Simulation summary

Within DFT-HSE06, AuSnSb (space group F-43m, No. 216) is found to have a unit-cell volume (Z = 4) of 311.4 Å³.
Pd2P3S (space group C2/c, No. 15) was studied in r²SCAN+rVV10, where its unit-cell volume equals 836.6 Å³ and its number of formula units Z equals 8.